First-principles data

crystal & symmetry & method & unit cell volume [Å³] & number of atoms in the cell \\
\hline
ScPdAl & Pnma & r²SCAN & 210.7 & 12 \\